First-principles data

[r2SCAN+rVV10] lanthanum gallium antimonide (La3GaSb) in #11: bulk elastic modulus = 49 GPa
[r2SCAN with HSE06 band edges] ZnGa3ON3 in #1, C on the N site (CN), Wyck. 1a, frac. coords. 0.49 0.5 0.19: acceptor ionization energy (0/1−) = 1.00 eV, (0/1−) charge transition level below the CBM = 1.61 eV
[r2SCAN] strontium bismuth oxide (SrBi2O6) in #193: number of 6s electrons per bismuth atom in filled states = 1.0, Bi 6s-band center vs. VBM (occupied states) = -8.35 eV, number of 6p electrons per bismuth atom in filled states = 1.1, Bi 6p-band center vs. VBM (occupied states) = -3.51 eV, number of 2p electrons per oxygen atom in filled states = 5.0, O 2p-band center vs. VBM (occupied states) = -1.60 eV
[PET-OMat-S (machine-learned potential)] iron nickel nitride (Fe3NiN4) in #215: bulk elastic modulus = 260 GPa
[r2SCAN+rVV10] CaInBi4 in Cmcm: interband part of Im ε(ω) at a photon energy of 0.5 eV = 127, interband part of Im ε(ω) at a photon energy of 0.75 eV = 84, interband part of Im ε(ω) at a photon energy of 1 eV = 54, interband part of Im ε(ω) at a photon energy of 1.25 eV = 41, interband part of Im ε(ω) at a photon energy of 1.5 eV = 25, interband part of Im ε(ω) at a photon energy of 2 eV = 13
[r2SCAN] Al3O3(PO4) in P21/c: ΔE_f = -2.9 eV/atom
[r2SCAN] Nb4CoGe in P4/mcc: ⟨ε_2^inter⟩ (800–2500 nm) = 47
[r2SCAN] intermetallic Hg2Ga3AlIn2 in #71: DOS near E_F (about ±0.2 eV) = 0.316 states/eV per atom
[r2SCAN] Na4Cu(P3O9)2·4H2O in #2: net spin moment = 0.0 μB per atom
[HSE06] calcium lead tin telluride (CaPbSn2Te4) in #74, Imma configuration, 62% heteroatomic pairs: ΔE_f = -0.7 eV/atom
[r2SCAN] cobalt palladium selenide (CoPd2Se4) in #74: CIELAB lightness = 77, CIELAB a* (+ red, − green) = -1, CIE 1976 b* coordinate = 3, CIELAB chroma C* = 3
[r2SCAN] potassium sodium aluminum telluride (KNa3Al4Te6) in #12, (001) surface: γ_surf = 0.4 J/m²